Crystal & Space group & Functional & Density of states at the Fermi level [per eV per atom] \\
\hline
Sn$_5$Ni$_2$La$_4$ & C2/m & r2SCAN & 0.53 \\
InAu$_2$Ba$_3$ & P4/mmm & r2SCAN & 0.76 \\
LaAg2Sn & P63/mmc & r2SCAN & 0.81 \\
SnAlSe & R$\bar{3}$m & r2SCAN+rVV10 & 0.21 \\
Zr5Sb3S & P63/mcm & r2SCAN & 0.51 \\
TaNi6Cu & P-6m2 & r2SCAN & 0.67 \\
Mn6GeSi & P4/mmm & r2SCAN & 0.49 \\
Ni$_5$Si$_3$ & Cmmm & r2SCAN & 0.40 \\
Ni5InAs & P4/mmm & r2SCAN & 0.18 \\
TlBa6Te2I3 & C2/m & r2SCAN+rVV10 & 0.36 \\
Ca5Pd6Si6 & Im-3m & r2SCAN & 0.32 \\
Ga$_2$PdMgCa & Imm2 & r2SCAN & 0.54 \\
YbCuW2O8 & P2/c & r2SCAN & 0.54 \\
Fe$_5$Hf$_3$P$_4$ & Pm & r2SCAN & 0.41 \\
FeTi$_5$Sb$_3$ & P6$_3$/mcm & r2SCAN & 0.70 \\
AuTaZr$_2$ & Pmmm & r2SCAN & 0.82 \\
RhCa$_6$Sb$_2$ & P$\bar{6}$2m & r2SCAN+rVV10 & 0.30 \\
NiSrP & P6$_3$/mmc & r2SCAN & 0.68 \\
Pt3Ga2 & P63/mmc & r2SCAN & 0.12 \\
Zr2Co3Ge4 & Cmce & r2SCAN & 0.54 \\
Ca$_6$Sb$_2$PS & P2$_1$/c & r2SCAN+rVV10 & 0.21 \\
Th2CuC2 & I4/mmm & r2SCAN & 0.46 \\
ScHf2Co3 & P-3m1 & r2SCAN & 0.40 \\
BaAg6As2 & P4/mmm & r2SCAN & 0.26 \\
SnLa$_2$O$_2$ & I4/mmm & r2SCAN & 0.31 \\
Er3Ru4Si12 & Cmce & r2SCAN & 0.19 \\
InAgLi$_2$ & F$\bar{4}$3m & r2SCAN & 0.31 \\
InCuO$_3$ & R3m & r2SCAN & 0.34 \\
Zn$_2$Cu$_9$Ca & I4$_1$/amd & r2SCAN & 0.31 \\
NiCoTi & P$\bar{3}$m1 & r2SCAN & 0.62 \\
Rh$_5$CrTi$_6$ & Cmmm & r2SCAN & 0.88 \\
Sn$_6$Ag$_6$Ba & Immm & r2SCAN & 0.32 \\